First-principles data

CoIrF6 (R-3, no. 148) / PBEsol+DMFT / largest lasting magnetic moment of any d shell in the paramagnetic regime 2.874 Bohr magnetons / largest instantaneous d-shell magnetic moment 2.899 Bohr magnetons
Co2Ni3Cu (P4/mmm) / PBEsol+DMFT / largest lasting magnetic moment of any d shell in the paramagnetic regime 1.107 Bohr magnetons / largest instantaneous d-shell magnetic moment 1.692 Bohr magnetons / mass enhancement m*/m 2.572
PtPdNi$_{2}$ (Cmmm) / PBEsol+DMFT / largest lasting magnetic moment of any d shell in the paramagnetic regime 0.444 Bohr magnetons / largest instantaneous d-shell magnetic moment 1.062 Bohr magnetons / mass enhancement m*/m 1.999
SrCu$_{2}$O$_{3}$ (Cmmm), +3% [001] uniaxial strain / PBEsol+DMFT / largest lasting magnetic moment of any d shell in the paramagnetic regime 0.793 Bohr magnetons / largest instantaneous d-shell magnetic moment 0.920 Bohr magnetons
NbIr2 (P6/mmm) / PBEsol+DMFT / largest lasting magnetic moment of any d shell in the paramagnetic regime 0.098 Bohr magnetons / largest instantaneous d-shell magnetic moment 1.729 Bohr magnetons / mass enhancement m*/m 1.044
Fe5Si3 (I4/mcm), Ga substituting for Si (next to 8 Fe and 2 Si), 1 in 12 / PBEsol+DMFT / largest lasting magnetic moment of any d shell in the paramagnetic regime 0.974 Bohr magnetons / largest instantaneous d-shell magnetic moment 1.931 Bohr magnetons
Mn$_{2}$Ga$_{2}$Se$_{5}$, two-dimensional (2D) nanosheet, untwisted bilayer, Se over a subsurface Se site of the other layer / PBEsol+DMFT / largest lasting magnetic moment of any d shell in the paramagnetic regime 4.479 Bohr magnetons / largest instantaneous d-shell magnetic moment 4.524 Bohr magnetons
Co$_{2}$AgS$_{4}$ (Fd-3m), pressure: 2.5 GPa / PBEsol+DMFT / largest lasting magnetic moment of any d shell in the paramagnetic regime 0.066 Bohr magnetons / largest instantaneous d-shell magnetic moment 1.314 Bohr magnetons / mass enhancement m*/m 1.118
ZrNbSe$_{4}$ (P2/m) / PBEsol+DMFT / largest lasting magnetic moment of any d shell in the paramagnetic regime 0.228 Bohr magnetons / largest instantaneous d-shell magnetic moment 1.707 Bohr magnetons / mass enhancement m*/m 1.120
Fe$_{6}$SnGe (P4/mmm) / PBEsol+DMFT / largest lasting magnetic moment of any d shell in the paramagnetic regime 2.003 Bohr magnetons / largest instantaneous d-shell magnetic moment 2.434 Bohr magnetons
CoNi$_{2}$Cu(11-20) (R-3m), 3.7 Å thick / PBEsol+DMFT / largest lasting magnetic moment of any d shell in the paramagnetic regime 1.566 Bohr magnetons / largest instantaneous d-shell magnetic moment 1.860 Bohr magnetons / mass enhancement m*/m 3.859
Hf$_{3}$RhCo$_{2}$(110) (P4/mmm), 8.9 Å thick / PBEsol+DMFT / largest lasting magnetic moment of any d shell in the paramagnetic regime 0.463 Bohr magnetons / largest instantaneous d-shell magnetic moment 1.512 Bohr magnetons / mass enhancement m*/m 1.456